Computed values

Q: What does r²SCAN give for orthorhombic ScCu5Al7 (Imm2)?
A: The mean Bader effective charge Q_B of Sc is 1.46 e, the mean Bader effective charge Q_B of Cu is -1.44 e and the mean Bader effective charge Q_B of Al is 0.82 e.

Task: estimate the r²SCAN result for Gd3Cu3Sb4 (I-43d) (at 300 K).
Answer: κ_L 2.4 W/mK, κ_L (isotopically pure) 2.4 W/mK, lattice thermal conductivity including grain-boundary scattering (100 nm grains) 1.6 W/mK, lattice thermal diffusivity 1.3 mm²/s, isochoric heat capacity per unit volume 1.80 MJ/(m³ K) and heat-capacity-weighted anharmonic linewidth (% of frequency) 1.2

Q: What does r²SCAN give for Sc4RuTe (P21/m)?
A: The bare intraband plasma frequency ħω_p is 1.64 eV, the smallest principal Drude plasma energy ħω_p is 1.39 eV, the ħω of the lowest plasmon is 14.81 eV, the solar-weighted absorptance of an optically thick sample is 49 %, the visible light transmittance of a 10 nm film is 31 % and the hyperbolic window width is 0.00 eV.

Q: What does r²SCAN+U give for the (100) surface of Y3Ti4O12 (Pnma) (ending in 2 O over Y and O)?
A: The mean of the two principal surface stresses (tension positive) is -0.7 N/m.

Task: estimate the r²SCAN result for trigonal Mn2Fe3Al4 (P-3m1) (at 12 GPa).
Answer: mean density of states in a window of roughly ±0.2 eV centred on E_F 0.387 states/eV per atom, spin polarisation in the vicinity of the Fermi level 2.58 % and largest on-site spin moment 3.157 μB

Task: estimate the HSE06 result for monoclinic magnesium manganite (MgMn2O4) (Cc).
Answer: computed band gap 2.22 eV

Task: estimate the r²SCAN result for orthorhombic Ba3MgSi2 (Ibam).
Answer: rms atomic displacement of barium per Cartesian direction at 298 K 0.131 Å, rms atomic displacement of magnesium per Cartesian direction at 298 K 0.122 Å and rms atomic displacement of silicon per Cartesian direction at 298 K 0.120 Å

Task: estimate the r²SCAN result for triclinic ZnIn2Te3Se (P1) (remark: signs depend on the cell's orientation).
Answer: SHG coefficient d13 4.69 pm/V, SHG coefficient d16 -3.44 pm/V, SHG coefficient d33 3.12 pm/V and SHG coefficient d22 0.57 pm/V

Task: estimate the HSE06 result for PaVO5 (Pbcm).
Answer: computed band gap 3.15 eV

Task: estimate the r²SCAN result for gamma-brass Ag9In4.
Answer: interband imaginary permittivity ε″ at 0.5 eV 90, interband imaginary permittivity ε″ at 0.75 eV 105, interband imaginary permittivity ε″ at 1 eV 86, interband imaginary permittivity ε″ at 1.25 eV 51, interband imaginary permittivity ε″ at 1.5 eV 38 and interband imaginary permittivity ε″ at 2 eV 18

Task: estimate the r²SCAN+DMFT at 600 K with a fixed double counting, paramagnetic result for tetragonal Ti5Mn4In (P4/mmm) (double counting: fixed, kelvin: 600).
Answer: PM-state E_gap (DMFT) 0.0 eV and correlation-induced mass enhancement calculated with DMFT 1.40

Task: estimate the HSE06+SOC result for positive charge carriers (holes) in tetragonal AgHg2InTe4 (I-42m).
Answer: maximum PF/τ at 900 K with a Seebeck coefficient of at least 100 μV/K in magnitude 27 ×10¹⁰ W/(m K² s)

Q: What does r²SCAN give for orthorhombic YbAgSb (Pnma) (remark: metallic, and in good metals electrons carry most of the heat)?
A: The bulk modulus divided by modulus of rigidity is 2.27, the speed of longitudinal sound waves is 3.25 km s⁻¹, the transverse speed of sound is 1.71 km s⁻¹, the mean acoustic wave velocity is 1.92 km s⁻¹, the Debye characteristic temperature is 197 K and the amorphous limit of the lattice thermal conductivity is 0.44 W/mK.

Q: What does r²SCAN+rVV10 give for monoclinic Li2H4TeO6 (C2/c)?
A: The E_hull is 0.0 meV per atom, the atomization energy per atom is 3.91 eV/atom, the density is 3.75 g cm⁻³ and the SOC-corrected formation energy is -1.430 eV/atom.

Q: What does r²SCAN+rVV10 give for rhombohedral germanium monoselenide (GeSe) (R-3m)?
A: The onset of interband transitions is 0.62 eV, the solar-weighted absorptance of an optically thick sample is 58 %, the visible light transmittance of a 10 nm film is 29 %, the hyperbolic window width is 0.00 eV and the interband ε_2 averaged over 800–2500 nm is 5.1.

Q: What does HSE06 give for BaAu2F12 (P-43m)?
A: The clamped-ion dielectric permittivity ε(∞) is 2.25, the index of refraction is 1.50, the birefringence Δn is 0.000, the electronic zero-frequency reflectivity R(0) is 0.040 and the optical polarizability is 19.0 Å³ per formula unit.

Q: What does r²SCAN give for trigonal MgVTeO6 (P-31c)?
A: The absolute value of the spin moment μ_S at the V site (SOC included) is 0.78 μB and the net spin magnetic moment including spin–orbit interaction is 1.00 μB per formula unit.

Task: estimate the HISS result for CuAuBiSn2 (P3m1).
Answer: lowest zone-center optical phonon frequency (negative if imaginary) 47.56 cm-1

Task: estimate the r²SCAN+rVV10 result for monoclinic C8H12BGaIN4S2 (C2/m).
Answer: computed direct band gap with SOC 2.85 eV

Task: estimate the r²SCAN+rVV10 result for triclinic C32H28N4NiO8 (P-1).
Answer: elastic constant C11 19.0 GPa, elastic constant C12 20.5 GPa, elastic constant C13 9.4 GPa, elastic constant C22 61.8 GPa, elastic constant C23 19.5 GPa and elastic constant C33 22.0 GPa

Task: estimate the r²SCAN+rVV10 result for C6H14CuN2O5 (C2/c).
Answer: m_e* 23.00 m_e

Task: estimate the PBEsol result for monoclinic InGaAl8As4P6 (Pm).
Answer: V/N 21.8 Å3/atom

Task: estimate the r²SCAN result for rhombohedral Ba2MnIr3O12(11-20) surface (R-3m) (a half layer of O termination above a half layer of Ir, a half layer of O and Ba2MnIrO4).
Answer: WF 5.52 eV

Q: What does r²SCAN+U give for monoclinic Sr2Mn3O8 (C2/m)?
A: The n(Mn 3d) per atom summed over filled states is 4.8, the occupied Mn 3d band center relative to the valence band maximum is -3.82 eV, the n(O 2p) per atom summed over filled states is 5.0 and the occupied O 2p band center relative to the valence band maximum is -2.61 eV.